[r²SCAN] η-Co₃Mo₃C (111): adsorption energy of H by r2SCAN = -1.01 eV